Q: What does DFT-HSE06 give for Ru₂CoAl₄ (R3̄m) (remark: without LO-TO splitting)?
A: The maximum zone-center phonon frequency (no LO-TO splitting) is 355 cm^-1.

Task: estimate the DFT (LDA) result for HfCl₄ (I4̄2m) (remark: without LO-TO splitting).
Answer: maximum zone-center phonon frequency (no LO-TO splitting) 390 cm^-1

Task: estimate the DFT-r2SCAN result for BeZnSn₂As₄ (I4̄2m) (remark: without LO-TO splitting).
Answer: maximum zone-center phonon frequency (no LO-TO splitting) 482 cm^-1

Q: What does r2SCAN+rVV10 give for MgTe (Fm-3m) (remark: without LO-TO splitting)?
A: The maximum zone-center phonon frequency (no LO-TO splitting) is 152 cm^-1.
Experiment gives MgTe (phase not stated) a zone-centre TO phonon of 235 cm⁻¹ (300 K, Raman spectroscopy).

Task: estimate the DFT-r2SCAN result for CuGa₅S₈ (C2) (remark: without LO-TO splitting).
Answer: maximum zone-center phonon frequency (no LO-TO splitting) 387 cm^-1

Q: What does DFT-PBEsol give for Ca2CdSeO6 (R-3) (remark: without LO-TO splitting)?
A: The maximum zone-center phonon frequency (no LO-TO splitting) is 682 cm^-1.

Task: estimate the DFT-r2SCAN result for Cs2GeCl2I2 (I4/mmm) (on the lattice of Cs2SnCl2I2) (remark: without LO-TO splitting).
Answer: maximum zone-center phonon frequency (no LO-TO splitting) 140 cm^-1

Q: What does DFT-r2SCAN give for Ti₆Pd₇Al₁₆ (Fm3̄m) (remark: without LO-TO splitting)?
A: The maximum zone-center phonon frequency (no LO-TO splitting) is 397 cm^-1.

Task: estimate the DFT (LDA) result for cubic inverse perovskite Ca₃GeO (uniaxial [001] strain of +1.5%) (remark: without LO-TO splitting).
Answer: maximum zone-center phonon frequency (no LO-TO splitting) 377 cm^-1

Q: What does DFT-PBEsol give for half-Heusler TiCoAs (F4̄3m) (under an applied pressure of 4 GPa) (remark: without LO-TO splitting)?
A: The maximum zone-center phonon frequency (no LO-TO splitting) is 304 cm^-1.

Task: estimate the DFT-r2SCAN result for LaRhIn₅ (P4/mmm) (remark: without LO-TO splitting).
Answer: maximum zone-center phonon frequency (no LO-TO splitting) 179 cm^-1

Task: estimate the DFT-r2SCAN result for Ni2Ag3 (R-3m) (remark: without LO-TO splitting).
Answer: maximum zone-center phonon frequency (no LO-TO splitting) 230 cm^-1

Q: What does DFT-r2SCAN give for V5CuOs4 (P4/mmm) (remark: without LO-TO splitting)?
A: The maximum zone-center phonon frequency (no LO-TO splitting) is 297 cm^-1.

Q: What does DFT-PBEsol give for Sn₂Si₃C₄Ge (P3m1) (uniaxial [112̄0] strain of -0.5%) (remark: without LO-TO splitting)?
A: The maximum zone-center phonon frequency (no LO-TO splitting) is 803 cm^-1.

Q: What does DFT-r2SCAN give for PdAl2 (Fm-3m) (remark: without LO-TO splitting)?
A: The maximum zone-center phonon frequency (no LO-TO splitting) is 279 cm^-1.

Task: estimate the optB88-vdW result for Pd₃Au (I4/mmm) (under an applied pressure of 8 GPa) (remark: without LO-TO splitting).
Answer: maximum zone-center phonon frequency (no LO-TO splitting) 219 cm^-1

Q: What does PET-OMat-S (machine-learned potential) give for TiCo₄Al₃ (I4/mmm) (remark: without LO-TO splitting)?
A: The maximum zone-center phonon frequency (no LO-TO splitting) is 376 cm^-1.

Q: What does MACE-MPA-0 (machine-learned potential) give for Pt₂Cu₂AsPS₄ (Cm) (under an applied pressure of 8 GPa) (remark: without LO-TO splitting)?
A: The maximum zone-center phonon frequency (no LO-TO splitting) is 432 cm^-1.

Task: estimate the DFT-PBEsol result for NbCu (P4/nmm) (remark: without LO-TO splitting).
Answer: maximum zone-center phonon frequency (no LO-TO splitting) 216 cm^-1

Q: What does r2SCAN+rVV10 give for AgBSe2 (C2/m) (remark: without LO-TO splitting)?
A: The maximum zone-center phonon frequency (no LO-TO splitting) is 858 cm^-1.

Task: estimate the PET-OMat-S (machine-learned potential) result for Hf₄GeSi (P4/mcc) (remark: without LO-TO splitting).
Answer: maximum zone-center phonon frequency (no LO-TO splitting) 338 cm^-1

Task: estimate the DFT-HSE06 result for Hf₂VAu (P4/mmm) (remark: without LO-TO splitting).
Answer: maximum zone-center phonon frequency (no LO-TO splitting) 253 cm^-1

Task: estimate the DFT-PBEsol result for Na₂InYI₆ (R3) (in the unit cell of Na₂InBiI₆) (remark: without LO-TO splitting).
Answer: maximum zone-center phonon frequency (no LO-TO splitting) 161 cm^-1

Task: estimate the SevenNet-l3i5 (machine-learned potential) result for hcp In (P6₃/mmc) (remark: doubtful: it relaxed to a cell whose proportions differ from the given one's by over 8%; without LO-TO splitting).
Answer: maximum zone-center phonon frequency (no LO-TO splitting) 57 cm^-1

Q: What does DFT-r2SCAN give for MnAlSn (I4mm) (remark: without LO-TO splitting)?
A: The maximum zone-center phonon frequency (no LO-TO splitting) is 375 cm^-1.

Q: What does rVV10 give for HBiSe2O6 (Cmc21) (remark: without LO-TO splitting)?
A: The maximum zone-center phonon frequency (no LO-TO splitting) is 3567 cm^-1.

Task: estimate the DFT-PBEsol result for CsRbH₄N₂ (Pm) (+1.5% biaxial strain parallel to (001)) (remark: without LO-TO splitting).
Answer: maximum zone-center phonon frequency (no LO-TO splitting) 3351 cm^-1

Task: estimate the DFT-r2SCAN result for Mg₂GaCr₃S₈ (R3̄m) (remark: without LO-TO splitting).
Answer: maximum zone-center phonon frequency (no LO-TO splitting) 387 cm^-1

Q: What does DFT-r2SCAN give for In₂Ga₂As₃Sb (P3m1) (under an applied pressure of 1.5 GPa) (remark: without LO-TO splitting)?
A: The maximum zone-center phonon frequency (no LO-TO splitting) is 257 cm^-1.

Task: estimate the DFT-r2SCAN result for FeNi₂Te₄ (C2/m) (remark: without LO-TO splitting).
Answer: maximum zone-center phonon frequency (no LO-TO splitting) 209 cm^-1

Task: estimate the r2SCAN+U result for FeB₄O₇ (P2₁/m) (remark: without LO-TO splitting).
Answer: maximum zone-center phonon frequency (no LO-TO splitting) 1189 cm^-1

Q: What does DFT-PBEsol give for V₂WB₆ (P6/mmm) (remark: without LO-TO splitting)?
A: The maximum zone-center phonon frequency (no LO-TO splitting) is 988 cm^-1.